Simulation summary

With WC, we obtain for ScLu₂S₄ (Cm) (remark: doubtful: it includes the strain energy of another functional's geometry) a mixing energy relative to Sc₃S₄ and Lu₃S₄ in the C2/m structure of 2.306 meV/atom.